Simulation summary

Within r²SCAN+rVV10, orthorhombic BeF₄Fe (Cmcm) is found to have a volume of 11.2 Å³/atom.
CaNbP2 (R-3m) was studied in hybrid DFT (HSE06) (remark: doubtful: it includes the strain energy of another functional's geometry), where its energy of formation equals -1.02 eV/atom.
Within DFT (r2SCAN), rhombohedral CSSc₂ (R3̄m) is found to have a field gradient Vzz (S) of 1.54 ×10²¹ V/m², a field gradient's asymmetry (S) of 0.00, a quadrupole coupling size (S) of 2.59 MHz and a highest NQR line (S) of 1.29 MHz.
Within DFT (r2SCAN), Sc6PtAl5 (Cmmm) is found to have a nearest neighbours (Sc–Pt) of 2.86 Å and a nearest neighbours (Sc–Al) of 2.88 Å.